First-principles data

| formula | symmetry | method | result |
|---|---|---|---|
| hexagonal close-packed metallic rhodium | - | DFT-r2SCAN | unit cell volume (2 atoms) 27.63 Å³; volume per atom 13.81 Å³ |
| SnGe2As3 | C2/m | optB86b-vdW | unit cell volume (Z = 4) 597.1 Å³; volume per atom 24.88 Å³ |
| Mn2FeBr6 | Pnnm | r2SCAN+rVV10 | unit cell volume 451.4 Å³; number of formula units Z 2 |
| LaGaSi | C2/m | DFT (LDA) | volume of the unit cell 253.3 Å³; number of formula units Z 4; volume per atom 21.11 Å³ |
| In4As3P | Cm | PET-MAD-S 1.6 (machine-learned potential) | volume of the conventional unit cell 443.6 Å³; number of formula units Z 2; volume per atom 27.73 Å³ |
| L10 iron palladium | - | MACE-MPA-0 (machine-learned potential) | conventional cell volume 28.05 Å³; number of formula units Z 1 |
| BiNi2TiO6 | P1 | r2SCAN+U+rVV10 | cell volume V 232.6 Å³; number of formula units Z 2 |
| KPb2BiSe2S2 | R-3m | r2SCAN+rVV10 | volume of the unit cell (hexagonal axes, Z = 3) 680.2 Å³; volume per atom 28.34 Å³ |